Computed values

monoclinic Cs2CaCe2S6 (space group No. 12) was studied in r²SCAN+rVV10, where its Ca quadrupolar coupling constant C_Q (absolute value) equals 1.38 MHz, its highest ν_NQR(Ca) equals 0.294 MHz, its cerium electric field gradient (V_zz) equals 7.80 ×10²¹ V/m² and its asymmetry parameter η of the Ce EFG tensor equals 0.04.
Sn3SbAs2 (space group Fmm2) was studied in r²SCAN+rVV10, where its As quadrupolar coupling constant C_Q (absolute value) equals 36.4 MHz and its highest ν_NQR(As) equals 18.7 MHz.
monoclinic C9H5Cl2NO (space group No. 13) was studied in r²SCAN+rVV10, where its N quadrupolar coupling constant C_Q (absolute value) equals 4.11 MHz and its highest ν_NQR(N) equals 3.22 MHz.
Within r²SCAN, tetragonal SrNi4Zn8 (space group No. 139) is found to have a Ni quadrupolar coupling constant C_Q (absolute value) of 13.9 MHz and a highest ν_NQR(Ni) of 6.95 MHz.